DFT results

| compound | space group | method | result |
|---|---|---|---|
| KGa2 intermetallic | Imma, orthorhombic | r2SCAN meta-GGA | net moment 0.00 μB per atom |
| Li2YGa intermetallic | Pmma, orthorhombic | GGA-PBE | density 3.16 g/cm³; energy above competing phases 141 meV/atom; cohesive energy 2.70 eV/atom; states at Fermi level 0.94 per eV per atom |